DFT results

r²SCAN+rVV10 gives BaCrC (P4/nmm) a volume per atom of 22.2 Å^3/atom.
HSE06 gives Li2NaTaSe2S2 (Fmm2) a calculated VBM–CBM gap of 3.19 eV.
r²SCAN gives Na2NbVS4 (P-6m2) a calculated smallest valence-to-conduction band gap at the same k-point of 0.421 eV.
PBEsol gives TaNbPd6 (P-6m2) (+1% biaxial strain in the (11-20) plane) a volume per atom of 15.2 Å^3/atom.